- half-Heusler MgPtSb, +1% (110) biaxial strain: DFT (PBEsol) electronic density of states near the Fermi level (within about 0.2 eV) 0.415 states/eV per atom, mean Fermi velocity ⟨vF⟩ 7.833 10⁵ m/s, strain energy 1.848 meV/atom, mean in-plane stress σ∥ (positive = tensile) 1.389 GPa